Calculated properties

crystal, space group, case, functional, remark, result
Pd2Ni2TiZrHfAs4, Pm, free carriers (electrons), r2SCAN + spin-orbit coupling, "The undoped crystal's own electrons and holes change the coefficient by 10 μV/K or more up to 10²⁰ per cm³ at 300 K, up to 10²¹ at 600 K and up to 10²¹ at 900 K, and the second set's often at heavier doping and lower temperature too. Those values hang on the overlap, and on giving electrons and holes the same relaxation time. r2SCAN can close a real gap. HSE06 gives these bands no gap", highest power factor normalised by the relaxation time at 300 K 9.3 ×10¹⁰ W/(m K² s); highest power factor normalised by the relaxation time at 600 K 11 ×10¹⁰ W/(m K² s); highest power factor normalised by the relaxation time at 900 K 6.2 ×10¹⁰ W/(m K² s)
Sr2Si5N8, Pmn21, -, PBE0, -, average volume per atom 12.1 Å^3/atom
HfAu4, I4/m, -, DFT-r2SCAN, -, elastic modulus c16 5.7 GPa
indium gallium selenide (InGaSe3), Cmc21, -, r2SCAN+rVV10, -, bulk modulus B0 32 GPa
Sc8CN3S3, R-3m, -, DFT-r2SCAN, -, unscreened Drude plasma frequency ħω_p 3.22 eV; smallest eigenvalue of the unscreened plasma frequency tensor 2.38 eV; ħω of the lowest plasmon 15.25 eV; total solar absorptance of an opaque surface 61 %; visible light transmittance of a 10 nm film 56 %; spectral width of the indefinite-permittivity range 0.00 eV
intermetallic VMo4, R-3m, -, DFT-r2SCAN, -, average atomic basin volume of vanadium from Bader analysis 10.7 Å^3; average atomic basin volume of molybdenum from Bader analysis 16.2 Å^3
Fe6Pd5Pt, Immm, -, DFT-r2SCAN, -, elastic modulus c11 240 GPa; elastic modulus c12 144 GPa; elastic modulus c13 166 GPa; elastic modulus c22 276 GPa; elastic modulus c23 146 GPa; elastic modulus c33 240 GPa
Bi6ZnO16S2, C2, -, r2SCAN shifted to the HSE06 gap + spin-orbit coupling, -, index of refraction at 6° to the a-axis for a wavelength of 589 nm 2.09; refractive index for 589 nm light polarised parallel to the b-axis 2.18; refractive index at 589 nm nearly normal to the ab plane 2.24